Computed values

r2SCAN+rVV10 gives yttrium sesquiselenide (P2<sub>1</sub>/m) an E<sub>hull</sub> of 60 meV/atom, a cohesion energy of 5.49 eV/atom and a crystal density of 4.77 g/cc. When Y2Se3 (Fddd) is measured, the density is 5.13 g/cm³.
r²SCAN predicts that HfNbO12P3 (R3c, no. 161) has an E<sub>hull</sub> of 0.0 meV/atom, a cohesion energy of 6.17 eV/atom, a crystal density of 3.69 g/cc and a spin-orbit-corrected formation energy per atom of -2.814 eV/atom.
PET-OMAD-S (machine-learned potential) gives CNZr<sub>4</sub> (Cmmm) (+2% (010) biaxial strain, out-of-plane dimension fixed) a softest optical mode frequency at q = 0 (negative if unstable) of 53.60 cm⁻¹.
r²SCAN gives Nb<sub>2</sub>Si<sub>2</sub>Ta (P4/mbm) a CIE L* of 78, a redness (a*) of 1, a color parameter b* of 7 and a CIELAB chroma C* of 7.
r2SCAN+D3(BJ) gives PdPbS4 (C2/m) an average distance from the Pb site to its 6 nearest neighbors of 2.662 angstrom.
r2SCAN-L predicts that the (001) surface of SrIn2I4 (C2/m) (16.4 Å film) (remark: doubtful: it includes the strain energy of another functional's geometry) has a surface energy γ of 0.0 J m⁻².
r²SCAN predicts that LiCaAlN2 (P21/c) (at 300 K) has a median phonon mean free path for heat conduction of 53 nm, a median v<sub>g</sub> of heat-carrying phonons of 5.4 km/s and a κ-weighted median phonon relaxation time of 9.3 ps.
PBEsol+DMFT predicts that Br<sub>4</sub>Cs<sub>2</sub>I<sub>2</sub>Nb (I4/mmm) has a maximum long-time d-shell magnetic moment in the paramagnetic phase of 0.964 μ_B and an instantaneous d-shell moment (maximum over sites) of 1.690 μ_B.
r²SCAN predicts that Ir<sub>5</sub>Ru<sub>4</sub>Zn (P4/mmm) has a V/N of 14 Å³/atom.
r2SCAN with HSE06 band edges gives crystalline Nb<sub>3</sub>Al on top of a-HfO<sub>2</sub>, with 7 interfacial O atoms per nm² (remark: a learned potential made the glass; doubtful) a Φ<sub>Bp</sub> of 4.009 eV.
r²SCAN gives LuO<sub>9</sub>Ru<sub>3</sub> (P2<sub>1</sub>/m) a net magnetic moment μ of 0.0 μB per atom.
r²SCAN predicts that SbGa2NAs2 (Imm2) has a formation energy per atom of 0.1 eV/atom.
MS2 gives Br<sub>6</sub>InSc (Fm-3m) a computed lowest direct band-gap energy E<sub>dir</sub> of 1.433 eV.
r2SCAN+rVV10 predicts that Bi<sub>4</sub>GeSe<sub>7</sub> (P-3m1) has an effective mass of electrons in the (001) plane of 0.14 m_0 and an electron effective mass along [001] of 0.91 m_0.
r2SCAN+U gives Fe<sub>12</sub>O<sub>13</sub> (P1) (300 K) an upper cut-off frequency enclosing 50% of the integrated spectral thermal conductivity κ(ω) of 69 cm⁻¹ and an upper cut-off frequency enclosing 90% of the integrated spectral thermal conductivity κ(ω) of 140 cm⁻¹.
r²SCAN gives MgO<sub>12</sub>Zr<sub>6</sub> (R-3) a largest atomic magnetic moment of 0.12 μ_B, a magnetisation μ<sub>0M</sub> of 0.10 T, a magnitude of the spin polarization at the Fermi level of 59 % and an energy of the lowest non-ferromagnetic order relative to the ferromagnetic state of 7 meV per magnetic atom.